DFT results

At the r2SCAN level, monoclinic BaGeO5Ru [C2/c, no. 15] shows a unit cell volume (Z = 4) of 438.1 Å³ and a volume per atom of 13.69 Å³. According to r2SCAN, monoclinic AlB3Sb4 [Cm, no. 8] has a unit cell volume of 332.4 Å³, a number of formula units Z of 2 and a volume per atom of 20.78 Å³. At the r2SCAN level, triclinic AuF5Na [P-1, no. 2] shows a unit cell volume of 199.9 Å³ and a number of formula units Z of 2. At the r²SCAN+D4 level, HgSe [P-3m1] shows a unit cell volume (Z = 6) of 338.3 Å³ and a volume per atom of 28.19 Å³. At the r²SCAN+rVV10 level, monoclinic K2U2O7 (potassium diuranate) [P21/m, no. 11] shows a unit cell volume (22 atoms) of 358.2 Å³ and a volume per atom of 16.28 Å³. At the r2SCAN level, orthorhombic Ag7NO11 [Fmm2, no. 42] shows a unit cell volume of 966.0 Å³ and a number of formula units Z of 4. According to r2SCAN, triclinic Fe5Mn2 [P-1, no. 2] has a unit cell volume of 173.3 Å³, a number of formula units Z of 2 and a volume per atom of 12.38 Å³. According to optB86b-vdW, PbInN [P4/nmm] has a unit cell volume of 121.5 Å³, a number of atoms in the cell of 6 and a volume per atom of 20.25 Å³. According to GFN1-xTB (tight binding), monoclinic Ag3Br4Cl [Cm, no. 8] (remark: doubtful: it relaxed to a cell whose proportions differ from the given one's by over 8%) has a unit cell volume of 446.2 Å³, a number of formula units Z of 2 and a volume per atom of 27.89 Å³. According to r2SCAN, trigonal Al4As2O9 [P-3c1, no. 165] has a unit cell volume of 348.3 Å³ and a number of atoms in the cell of 30. At the r2SCAN level, trigonal CsH2Na [P3121, no. 152] shows a unit cell volume of 309.0 Å³ and a number of atoms in the cell of 12. According to PBEsol, MnO2 [Pnnm] has a unit cell volume of 54.04 Å³ and a number of formula units Z of 2. At the MACE-MPA-0 (machine-learned potential) level, orthorhombic CaGe2Sc [Amm2, no. 38] shows a unit cell volume (8 atoms) of 174.7 Å³. According to MACE-MPA-0 (machine-learned potential), tetragonal KLaO6Sn2 [I-42m, no. 121] has a unit cell volume of 272.9 Å³, a number of atoms in the cell of 20 and a volume per atom of 13.64 Å³. At the MACE-MPA-0 (machine-learned potential) level, rhombohedral Pb4S3Se [R-3m, no. 166] shows a unit cell volume (hexagonal axes) of 671.9 Å³, a number of formula units Z of 3 and a volume per atom of 28.00 Å³. According to rev-vdW-DF2, monoclinic As2O2S3 [C2/c, no. 15] has a unit cell volume of 535.3 Å³ and a number of atoms in the cell of 28. According to PBE+D3(BJ), monoclinic AlCl3 (aluminium chloride) [C2/m, no. 12] has a unit cell volume (16 atoms) of 357.8 Å³ and a volume per atom of 22.37 Å³. At the MS2 level, trigonal C2NNbZr2 [P-3m1, no. 164] shows a unit cell volume (6 atoms) of 72.43 Å³. According to r²SCAN+D4, C2H5Cl [P21/c] has a unit cell volume of 330.4 Å³, a number of atoms in the cell of 32 and a volume per atom of 10.33 Å³. At the r2SCAN level, VMoPt2 [P4/mmm] shows a unit cell volume of 58.80 Å³ and a number of formula units Z of 1. According to LDA, orthorhombic CdMg3O4 [Pmm2, no. 25] has a unit cell volume (8 atoms) of 99.03 Å³ and a volume per atom of 12.38 Å³. According to r2SCAN, orthorhombic SnV [Cmmm, no. 65] has a unit cell volume (Z = 6) of 236.5 Å³. According to r²SCAN+D4, monoclinic Br2Se3 [C2/m, no. 12] has a unit cell volume of 700.8 Å³, a number of formula units Z of 4 and a volume per atom of 35.04 Å³. According to r²SCAN+U, monoclinic BaFe2O7Si2 [P21/c, no. 14] has a unit cell volume (Z = 4) of 647.0 Å³ and a volume per atom of 13.48 Å³.